First-principles data

Compound	Symmetry	Functional	Average static dielectric constant	Average polar phonon energy [meV]	Mean phonon frequency [meV]
In$_4$AsP$_3$	No. 38	r²SCAN	13.2	39	24